Within r2SCAN+D4, TeI2Br (C2/m, monoclinic) is found to have a total magnetic moment of 0.00 μB/formula unit.

Within r2SCAN, TiNi4As2 (P42/mnm) is found to have a total magnetic moment of 0.83 μB/formula unit.

K3SrF5 (P21/m) was studied in r2SCAN, where its total magnetic moment equals 0.00 μB/formula unit.

Within HSE06, Co3Ir5 (P4/mmm, tetragonal) (remark: another spin order may be lower) is found to have a total magnetic moment of 6.37 μB/formula unit.

Within r2SCAN, Ga2RuPa (Cmcm, orthorhombic) is found to have a total magnetic moment of 0.00 μB/formula unit.

AlAg2IO6 (Fm-3m, cubic) was studied in r2SCAN+rVV10, where its total magnetic moment equals 0.00 μB/formula unit.

HfMgN2 (I4_1/amd, tetragonal) was studied in r2SCANh, where its total magnetic moment equals 0.00 μB/formula unit.

CoAg2Ba2O2Se2 (I4/mmm, tetragonal) was studied in LDA (remark: other calculations of this phase find no net moment), where its total magnetic moment equals 2.32 μB/formula unit.

wurtzite-derived Zn2PN3 was studied in r2SCAN+rVV10, where its total magnetic moment equals 0.00 μB/formula unit.

Hf3VO8 (Immm) was studied in r2SCAN (remark: another spin order may be lower), where its total magnetic moment equals 1.00 μB/formula unit.

Within r2SCAN, Hf3SbN2 (P6_3/mmc, hexagonal) is found to have a total magnetic moment of 0.00 μB/formula unit.

CoTiN (P4/nmm) was studied in r2SCAN (remark: the magnetic order is undecided), where its total magnetic moment equals 1.7 μB/formula unit.

Within r2SCAN, BaMn4FeGeP2 (P4/mmm) (remark: the magnetic order is undecided) is found to have a total magnetic moment of 0.00 μB/formula unit.

Within r2SCAN, Bi2Au2Ca3 (Cmmm, orthorhombic) is found to have a total magnetic moment of 0.00 μB/formula unit.

Within r2SCAN, InFeMn6O2 (Fm-3m, cubic) (remark: another spin order may be lower) is found to have a total magnetic moment of 24.99 μB/formula unit.

Within r2SCAN+U, Mn3Li2O2F4 (P-4m2, tetragonal) (remark: the magnetic order is undecided) is found to have a total magnetic moment of 5.00 μB/formula unit.

CrHfCa2C2N2 (P6_3/mmc, hexagonal) was studied in r2SCAN, where its total magnetic moment equals 0.00 μB/formula unit.

Rb3MnH6 (Fm-3m) was studied in r2SCAN+SOC, where its total magnetic moment equals 2.00 μB/formula unit.

Al2Co3Ti (P4/mmm, tetragonal) was studied in optB88-vdW (remark: another spin order may be lower), where its total magnetic moment equals 0.79 μB/formula unit.

NH4NiGa2(PO4)3·2H2O (C2/c, monoclinic) was studied in r2SCAN+U, where its total magnetic moment equals 2.00 μB/formula unit.

CuPt2Co2 (Imm2, orthorhombic) was studied in BLYP (remark: another spin order may be lower), where its total magnetic moment equals 4.02 μB/formula unit.

Within r2SCAN, Pd6RhMn (P4/mmm, tetragonal) (remark: doubtful) is found to have a total magnetic moment of 0.00 μB/formula unit.

Cr3AlFe4O12 (R32, rhombohedral) was studied in r2SCAN+U, where its total magnetic moment equals 0.00 μB/formula unit.

Within r2SCAN, PdNi2Se4 (P-1, triclinic) is found to have a total magnetic moment of 0.00 μB/formula unit.

Within HSE06, Fe6AlAsN2 (I-42m) (remark: another spin order may be lower) is found to have a total magnetic moment of 6.16 μB/formula unit.

TiIn2CoN4 (P-6m2, hexagonal) was studied in PBEsol (remark: another spin order may be lower), where its total magnetic moment equals 2.17 μB/formula unit.

L11 PtCo was studied in r2SCAN, where its total magnetic moment equals 2.19 μB/formula unit.

Within PBE, NbRh5 (P-62m) is found to have a total magnetic moment of 0.00 μB/formula unit.

Within HSE06, Mo2CrK3O6 (C2/m, monoclinic) (remark: not the ground state; doubtful: the cell isn't fully relaxed) is found to have a total magnetic moment of 1.00 μB/formula unit.

Within HSE06+D3, Sc2VTe5 (C2/m) is found to have a total magnetic moment of 0.00 μB/formula unit.

Within r2SCAN+rVV10, Sn3Cu2SiN4 (P2_1, monoclinic) is found to have a total magnetic moment of 0.00 μB/formula unit.

Ti2ZrCrS6 (R3, rhombohedral) was studied in r2SCAN, where its total magnetic moment equals 3.69 μB/formula unit.